| Formula | Functional | Remark | k_AF (T = 300 K) [W/(m·K)] | Thermal diffusivity κ/(ρc) at room temperature [mm²/s] |
|---|---|---|---|---|
| 39TiO2-37HfO2-24ZrO2 glass (mol%) | r²SCAN+rVV10 | a learned potential made the glass; this method failed its lab check; its conductivities tend to be low | 0.911 | 0.357 |
| 28.9Al2O3-51.9ZnO-19.3In2O3 glass (mol%) | r²SCAN+rVV10 | a learned potential made the glass; this method failed its lab check; its conductivities tend to be low | 0.839 | 0.325 |
| Ga5Ge20Se75 glass | r²SCAN+rVV10 | a learned potential made the glass; this method failed its lab check; its conductivities tend to be low | 0.143 | 0.111 |
| As50Sb14Se36 glass | r²SCAN+rVV10 | a learned potential made the glass; this method failed its lab check; its conductivities tend to be low | 0.145 | 0.105 |
| amorphous Ga64In36 oxide | r²SCAN+rVV10 | a learned potential made the glass; this method failed its lab check; its conductivities tend to be low | 0.814 | 0.322 |
| B45N29H26 glass (density 2.031 g/cm³) | r²SCAN+rVV10 | a learned potential made the glass; this method failed its lab check; its conductivities tend to be low | 1.10 | 0.526 |
| Ge31Ga11Se48Te10 glass | r²SCAN+rVV10 | a learned potential made the glass; this method failed its lab check; its conductivities tend to be low | 0.178 | 0.128 |
| amorphous Ge18As5Te40S37 | r²SCAN+rVV10 | a learned potential made the glass; the alloy has partly unmixed; this method failed its lab check; its conductivities tend to be low | 0.133 | 0.109 |
| amorphous As40Ge20Te40 | r²SCAN+rVV10 | a learned potential made the glass; this method failed its lab check; its conductivities tend to be low | 0.136 | 0.104 |
| 24.2Nb2O5-41HfO2-34.8ZrO2 glass (mol%) | r²SCAN+rVV10 | a learned potential made the glass; this method failed its lab check; its conductivities tend to be low | 0.864 | 0.359 |
| 29In2O3-41.3ZnO-29.7GeO2 glass (mol%) | r²SCAN+rVV10 | a learned potential made the glass; this method failed its lab check; its conductivities tend to be low | 0.708 | 0.286 |
| 26.6In2O3-38SiO2-17.7MgO-17.7ZnO glass (mol%) | r²SCAN+rVV10 | a learned potential made the glass; this method failed its lab check; its conductivities tend to be low | 0.679 | 0.290 |
| 48.5HfO2-21.2Ta2O5-30.3BaO glass (mol%) | r²SCAN+rVV10 | a learned potential made the glass; this method failed its lab check; its conductivities tend to be low | 0.586 | 0.273 |
| 91.9SiO2-8.1Y2O3 glass (mol%) | r²SCAN+rVV10 | a learned potential made the glass; this method failed its lab check; its conductivities tend to be low | 0.839 | 0.466 |
| Si0.59Al0.41O0.735N0.706 glass | r²SCAN+rVV10 | a learned potential made the glass; this method failed its lab check; its conductivities tend to be low | 1.25 | 0.587 |